Simulation summary

Compound & Method & Remark & Valence offset (film less substrate) [eV] & Conduction offset (film less substrate) [eV] \\
\hline
R-3m SnSb2Te4(0001) on P3121 Te(10-10) & r²SCAN+rVV10 with HSE06 band edges & - & -0.05 & -0.24 \\
cubic InSb (110) with a tetragonal HfO$_2$ (101) overlayer & r²SCAN+rVV10 with HSE06 band edges & - & -4.20 & 2.02 \\
hexagonal SrAs (10$\bar{1}$0) with a hexagonal SrP (10$\bar{1}$0) overlayer & r²SCAN+rVV10 with HSE06 band edges & - & -0.261 & 0.303 \\
tetragonal Ba$_2$CaWO$_6$ (110) with an orthorhombic SiSe$_2$ (010) overlayer & r²SCAN+rVV10 with HSE06 band edges & - & -0.20 & -1.79 \\
cubic K$_2$O (111) with a rhombohedral RbHoO$_2$ (0001) overlayer & r²SCAN+rVV10 with HSE06 band edges & 4f levels left out & -0.778 & 1.07 \\
rhombohedral Sb$_2$Te$_2$Se (0001) with a cubic SrCl$_2$ (111) overlayer & r²SCAN+rVV10 with HSE06 band edges & - & -3.28 & 3.16 \\
Pnma LaYO3(100) on Pm-3m RbMnF3(110) & r²SCAN+rVV10 with HSE06 band edges & - & -0.25 & 0.62 \\
monoclinic La$_2$Si$_2$O$_7$ (011) with an orthorhombic BaSiN$_2$ (010) overlayer & r²SCAN+rVV10 with HSE06 band edges & - & 2.42 & -0.390 \\
hexagonal AgAlO$_2$ (10$\bar{1}$0) with a hexagonal MoS$_2$ (0001) overlayer & r²SCAN+rVV10 with HSE06 band edges & - & 0.862 & -0.569 \\
monoclinic Gd$_3$BiO$_3$ (001) with a tetragonal Bi$_2$O$_2$Se (101) overlayer & r²SCAN+rVV10 with HSE06 band edges & 4f levels left out & -2.23 & -1.90 \\
R-3m RbSmO2(0001) on P63/mmc GaS(0001) & r²SCAN+rVV10 with HSE06 band edges & 4f levels left out & 1.35 & 3.96 \\
I222 Ag2BaSnSe4(010)/F-43m GaAs(111)B & r²SCAN+rVV10 with HSE06 band edges & - & 0.84 & 0.41 \\
orthorhombic BaMgF$_4$ (010) with a trigonal Mg$_3$Nb$_6$O$_{11}$ (01$\bar{1}$2) overlayer & r²SCAN+rVV10 with HSE06 band edges & - & 7.06 & -1.22 \\
orthorhombic Au$_2$O$_3$ (110) with a tetragonal BaTiO$_3$ (100) overlayer & r²SCAN+rVV10 with HSE06 band edges & - & -1.49 & -0.710 \\
tetragonal MgGeAs$_2$ (001) with a cubic InP (100) overlayer & HSE06 & not checked against measurements & -0.23 & -0.37 \\
monoclinic InNbO$_4$ (11$\bar{1}$) with a monoclinic LuTaO$_4$ (11$\bar{1}$) overlayer & r²SCAN+rVV10 with HSE06 band edges & - & 0.13 & 0.97 \\